Calculated properties

r²SCAN with HSE06 band edges predicts that a S monovacancy in Cu2CdSiSeS3 (space group Cm, no. 8) (lattice site 2a (0.89 0 0.74), growth environment most favourable for its incorporation) has a defect formation enthalpy with the Fermi energy at midgap of 1.70 eV.
r²SCAN+rVV10 gives amorphous C0.62Si0.38 (2.567 g/cc) (remark: a learned potential made the glass; this method failed its lab check; its conductivities tend to be low) a thermal conductivity at 600 K from Allen-Feldman theory of 1.37 W/m·K.
r2SCAN gives Au6Zn5Al (space group C2/m, no. 12) a ħω_p of 8.35 eV, an rms band velocity at the Fermi level of 13.8 ×10⁵ m/s, a resistivity–mean free path product (ρλ) of 9.96 ×10⁻¹⁶ Ω m², a minimum unscreened plasma frequency of 8.02 eV, a maximum plasma energy ħω_p of 8.53 eV and a ρ_0λ along the best axis of 9.45 ×10⁻¹⁶ Ω m².
r2SCAN predicts that CuPtGaO4 (space group Imma, no. 74) (temp. 600 K) has a κ_L,a of 3.3 W/m·K, a b-axis lattice thermal conductivity of 4.1 W/m·K and a c-axis lattice thermal conductivity of 3.2 W/m·K.
r²SCAN with HSE06 band edges gives a S-on-Hg antisite in HgBeS2 (space group Pna2_1, no. 33) a (2-/1-) charge transition level above the VBM of 1.73 eV and a (2-/1-) charge transition level below the CBM of 0.85 eV.
r²SCAN+rVV10 gives a film of tetragonal TaO2 (100) on orthorhombic LaAsTe (001) a shortest interatomic distance across the interface of 2.28 angstrom and an interface dipole potential of 0.69 eV.
r2SCAN gives VCrB4 (space group Immm) an incompressibility of 234 GPa.
PBEsol gives Ta3V8Au (space group P3m1) a near-Fermi-level density of states (DOS, window half-width ≈ 0.4 eV) of 1.018 states/eV per atom.